With r2SCAN, we obtain for titanium manganese gallium germanide (Ti₃Mn₃GaGe₂) (P-62m) a conventional cell volume (Z = 1) of 137.2 Å³. With r2SCAN, we obtain for gold indium antimonide (Au₈InSb₂) (P-1) a volume of the unit cell (Z = 1) of 230.0 Å³. Calculations on marcasite-type RuTe2 (Pnnm) with r2SCAN yield a cell volume V of 138.6 Å³, a number of formula units Z of 2 and a volume per atom of 23.11 Å³. With HISS, we obtain for rhenium silicide (Re₃Si) (Fm-3m) a unit cell volume (16 atoms) of 219.7 Å³. With r2SCAN+rVV10, we obtain for SrHfBr6 (C2/m) a cell volume V (16 atoms) of 536.6 Å³. Calculations on barium magnesium platinum oxide (BaMgPtO₃) (C2/m) with vdW-DF2 yield a unit cell volume (Z = 4) of 389.3 Å³. Calculations on MgGe2S2Se (I4/mmm) with HSE06 yield a conventional cell volume of 238.4 Å³, a number of atoms in the cell of 12 and a volume per atom of 19.87 Å³. Calculations on Mg₂OS (Pmmn) with vdW-DF2 yield a cell volume V of 119.5 Å³ and a number of formula units Z of 2. With PBEsol, we obtain for lanthanum ruthenium phosphide (LaRuP) (P6₃/mmc) a volume of the unit cell (6 atoms) of 119.7 Å³ and a volume per atom of 19.94 Å³. With r2SCAN, we obtain for titanium tantalum vanadium boride (TiTaVB₆) (P-6m2) a unit cell volume (Z = 1) of 76.41 Å³. With r2SCAN, we obtain for SrPdAg (P-6m2) a cell volume V of 74.63 Å³ and a number of atoms in the cell of 3. Calculations on Cd₂AsCl (R-3m) with PBE yield a unit cell volume (hexagonal axes, Z = 3) of 295.5 Å³. Calculations on potassium europium silver arsenide (KEuAg₂As₂) (P-3m1) with PBEsol yield a volume of the conventional unit cell of 146.6 Å³, a number of formula units Z of 1 and a volume per atom of 24.44 Å³. Calculations on lithium strontium arsenide (LiSrAs) (Pnma) with r2SCAN yield a volume of the conventional unit cell of 278.5 Å³ and a number of atoms in the cell of 12. Calculations on intermetallic Ag₂CuAl₂ (Fmmm) with r2SCAN+D3(BJ) yield a cell volume of 303.6 Å³ and a number of atoms in the cell of 20. With r2SCAN, we obtain for LiSiB (P6₃mc) a unit cell volume (Z = 2) of 62.04 Å³ and a volume per atom of 10.34 Å³. With LDA, we obtain for rutile (titania) a volume of the conventional unit cell (Z = 2) of 60.63 Å³ and a volume per atom of 10.11 Å³. Calculations on Mg₄Hf₄Cu₃AgAu₄ (P-43m) with r2SCAN yield a conventional cell volume of 277.1 Å³ and a number of atoms in the cell of 16. Calculations on barium strontium magnesium oxide (BaSr₂MgO) (P4/mmm) with HSE06 yield a volume of the conventional unit cell (5 atoms) of 158.7 Å³ and a volume per atom of 31.74 Å³. With r2SCAN, we obtain for Cr3Mn3Ni16Si7 (R3m) a volume of the conventional unit cell (hexagonal axes, Z = 3) of 1009 Å³. With vdW-DF3-opt2, we obtain for cubic nickel chromite a volume of the conventional unit cell (56 atoms) of 561.7 Å³. With PET-OMat-S (machine-learned potential), we obtain for iron cobalt boride (FeCoB) (Fmmm) a unit cell volume of 211.8 Å³ and a number of formula units Z of 8. With PET-MAD-S 1.6 (machine-learned potential), we obtain for PbSi₄CGe₄ (R3m) a unit-cell volume (hexagonal axes) of 622.6 Å³ and a number of formula units Z of 3. With PET-OMat (a learned potential that was trained on PBE), at its own relaxed structure and not DFT's, we obtain for HoIr2 (Fd-3m) a unit-cell volume of 432.0 Å³, a number of atoms in the cell of 24 and a volume per atom of 18.00 Å³. Calculations on InVP₂Br₂ (P-6m2) with vdW-DF-cx yield a cell volume V of 138.5 Å³ and a number of atoms in the cell of 6. With r2SCAN+rVV10, we obtain for Mg₂Zn₃O₈H₈Br₄Cl₂ (P-1) a unit-cell volume of 379.4 Å³, a number of atoms in the cell of 27 and a volume per atom of 14.05 Å³. Calculations on Li2In2SeS3 (C2) with r2SCAN yield a volume of the unit cell of 378.5 Å³ and a number of formula units Z of 2. With HSE06, we obtain for SrHOBr (P63mc) a volume of the unit cell (Z = 2) of 162.9 Å³ and a volume per atom of 20.36 Å³. With N12, we obtain for TiNbMoZn (P4mm) a cell volume V (4 atoms) of 63.18 Å³. With PET-OMat-S+D3(BJ) (machine-learned potential), we obtain for C12H18Cd2Cl4N6Se2 (P-1) a unit cell volume (Z = 1) of 541.1 Å³ and a volume per atom of 12.30 Å³. With r2SCAN, we obtain for calcium gold nitride (Ca₂AuN) (R-3m) a unit cell volume (hexagonal axes, 12 atoms) of 241.8 Å³. Calculations on copper molybdenum oxide (Cu₃Mo₄O₁₂) (R-3) with r2SCAN+U yield a unit-cell volume (hexagonal axes, 57 atoms) of 627.6 Å³ and a volume per atom of 11.01 Å³.